According to r2SCAN+rVV10, rubidium gold selenide (RbAuSe) [Pmma] has an energy above the hull (EAH) of 5 meV per atom, a cohesive energy E_c of 3.26 eV per atom, a ρ of 6.44 g cm⁻³ and an E_form (SOC) of -0.799 eV per atom.
According to r2SCAN+rVV10, C17H16O4 [P1] has an energy above the hull (EAH) of 229 meV per atom, a cohesive energy E_c of 5.05 eV per atom and a ρ of 1.47 g cm⁻³.
At the r2SCAN+rVV10 level, dichloroquinacridone [P1̄] shows an energy above the hull (EAH) of 247 meV per atom, a cohesive energy E_c of 5.56 eV per atom and a ρ of 1.78 g cm⁻³.
At the r2SCAN+rVV10 level, lanthanum palladium antimonide (LaPdSb) [F4̄3m] shows an energy above the hull (EAH) of 32 meV per atom, a cohesive energy E_c of 5.06 eV per atom, a ρ of 7.76 g cm⁻³ and an E_form (SOC) of -1.230 eV per atom.